DFT results

HgCl2 (mercury(II) chloride) (Cmc2_1), at the lattice parameters of HgBr2 by r2SCAN+rVV10 (remark: doubtful) => hole eff. mass (directional harmonic avg.) 1.570 mₑ
AgCu2Sn4 (C2/m) by vdW-DF-cx (remark: doubtful: it includes the strain energy of another functional's geometry) => E_form 0.03 eV per atom
La2PdSiO6 (P21/c) by DFT-r2SCAN => crystal density 6.10 g/cm³, energy above the convex hull of competing phases 36 meV/atom, atomisation energy per atom 6.33 eV per atom
Sc6Ag5Sn, (001) surface slab, t_film ≈ 7 Å, surface ∥ parent {110}_cubic by DFT-PBEsol => vacuum work function 3.71 eV
orthorhombic triiron boride, (201) face by DFT-r2SCAN => surface energy 2.69 J/m^2
Ag2SiS3 (C2/c) by DFT-PBEsol => mean atomic volume 20.8 A^3/atom
La3N2Se (Cmcm) by DFT-r2SCAN => electric field gradient (EFG) Vzz at selenium nuclei 7.67 ×10²¹ V/m², Se quadrupolar asymmetry parameter ηQ 0.35
AlSe (aluminum monoselenide) (Fm-3m) by PET-MAD-S 1.6 (machine-learned potential) => E_form -0.52 eV per atom
gehlenite (C2AS) by DFT-r2SCAN => E_form -3.30 eV per atom [measured: formation enthalpy = -4007.6 kJ/mol, or -3.4613 eV/atom (gehlenite, single crystal, Al/Si disordered)]
Ti2Rh2Co3Ni (Fmmm), uniaxially strained by +2.4% along [001], zero transverse strain by PET-MAD-S 1.6 (machine-learned potential) => min. optical phonon freq. at Γ (imag. as negative) 75.82 cm-1
Sr3GaN3 (P6_3/m) by DFT-r2SCAN => high-frequency dielectric constant 6.06, lattice contribution to the static dielectric constant 8.00, refraction index 2.46, birefringence magnitude 0.457, normal-incidence reflectivity from ε∞ 0.178, αel 20.1 Å³ per formula unit
amorphous silicon-nitrogen (61 at.% Si and 39 at.% N, ρ = 2.618 g/cm³) by DFT-r2SCAN (remark: a learned potential made the glass) => static dielectric constant 12.929